In2Al5P3Bi4 (R3m) / DFT (PBEsol) / volume of the conventional unit cell (hexagonal axes, 42 atoms): 1180 Å³
Ta-Pd compound TaPd4 (I4/m) / r2SCAN meta-GGA / volume of the unit cell (10 atoms): 152.0 Å³ / volume per atom: 15.20 Å³
LiAgSc2Te4 (I-4) / DFT (PBEsol) / cell volume V: 521.7 Å³ / number of formula units Z: 2 / volume per atom: 32.61 Å³
FeGaRh2O6 (iron gallium rhodium oxide) (R3) / r²SCAN+U / unit cell volume (hexagonal axes, 30 atoms): 309.6 Å³ / volume per atom: 10.32 Å³
AgCoO6Se2 (P2_1/c) / HSE06 hybrid DFT / volume of the conventional unit cell (20 atoms): 269.4 Å³
Cs2NaYbCl6 (cesium sodium ytterbium chloride) (Fm-3m) / r²SCAN+rVV10 / unit cell volume (40 atoms): 1181 Å³
Al6Co2NiRh2Ru (Pmm2) / MACE-MPA-0 (machine-learned potential) / volume of the unit cell (Z = 1): 152.7 Å³ / volume per atom: 12.73 Å³
RuTaO4 (ruthenium tantalum oxide) (Cmmm) / r2SCAN meta-GGA / unit-cell volume: 135.7 Å³ / number of atoms in the cell: 12
Th-Pd-Au compound Th6Pd5Au3 (R3) / r2SCAN meta-GGA / volume of the conventional unit cell (hexagonal axes, Z = 3): 984.1 Å³ / volume per atom: 23.43 Å³
CdLi2Se4Si (I-4) / DFT (PBEsol) / conventional cell volume (16 atoms): 382.2 Å³
D022 Al3Ta / DFT (PBE) / unit cell volume (Z = 2): 127.5 Å³
LiNiFe4O8 (R3m) / r2SCAN meta-GGA / unit cell volume (hexagonal axes, 42 atoms): 428.4 Å³ / volume per atom: 10.20 Å³
LaAuC (C2/m) / r²SCAN+rVV10 / unit cell volume (Z = 4): 261.7 Å³ / volume per atom: 21.81 Å³
Mg2Sn2SSe3 (Pmm2) / HISS / conventional cell volume (8 atoms): 188.9 Å³ / volume per atom: 23.61 Å³
Ta-Ti-W-Co compound TaTiW2Co8 (P3m1) / r2SCAN meta-GGA / cell volume V: 142.7 Å³ / number of formula units Z: 1 / volume per atom: 11.89 Å³
Pd2Sb (palladium antimonide) (Pnma) / r2SCAN meta-GGA / unit cell volume (12 atoms): 209.5 Å³ / volume per atom: 17.46 Å³
AsBa2NZn (P-1) / r2SCAN meta-GGA / volume of the conventional unit cell: 262.2 Å³ / number of formula units Z: 2
InCu2GaO4 (indium copper gallium oxide) (P-3m1) / MACE-MPA-0 (machine-learned potential) / unit cell volume: 103.6 Å³ / number of formula units Z: 1
Cl2I2Nb (Immm) / rev-vdW-DF2 / cell volume: 595.1 Å³ / number of formula units Z: 4 / volume per atom: 29.75 Å³
Sc5AuAl4 (P4/mmm) / DFT (PBEsol) / unit-cell volume (Z = 1): 188.2 Å³ / volume per atom: 18.82 Å³
LaCu16Be7AlGe7Se32 (P-42m) / HSE06 hybrid DFT / cell volume: 1348 Å³ / number of atoms in the cell: 64
Ni-Au-Sn compound Ni4AuSn5 (P4/mmm) / MACE-MPA-0 (machine-learned potential) / volume of the unit cell (Z = 1): 177.5 Å³
As2GePbPd4 (Imm2) / r²SCAN+rVV10 / unit cell volume (16 atoms): 287.0 Å³
Ta2CSe2 (P-3m1) / r²SCAN+rVV10 / unit-cell volume: 86.40 Å³ / number of atoms in the cell: 5
Ba2SrY3Ag3In3 (Imm2) / DFT (PBEsol) / cell volume (Z = 2): 678.6 Å³
ScBi2Se4 (R-3m) / optB88-vdW / cell volume (hexagonal axes, Z = 3): 580.8 Å³
SrAg2GeS2Se2 (P1) / MACE-MPA-0 (machine-learned potential) / volume of the conventional unit cell: 390.9 Å³ / number of atoms in the cell: 16
Ca-Au-Pb compound Ca2Au3Pb2 (R-3m) / r²SCAN+rVV10 / volume of the unit cell (hexagonal axes): 989.9 Å³ / number of formula units Z: 6 / volume per atom: 23.57 Å³
AsGa6NP4 (P3m1) / r2SCAN meta-GGA / conventional cell volume (12 atoms): 229.7 Å³
CH3N3O2Se (P-1) / r²SCAN+D4 / volume of the conventional unit cell (Z = 2): 234.2 Å³
Pb2SSeSn2Te2 (Pm) / PBE0-1/3+SOC / conventional cell volume: 249.0 Å³ / number of formula units Z: 1
Li2Be3Si (P63/mmc) / r2SCAN meta-GGA / unit-cell volume (12 atoms): 132.8 Å³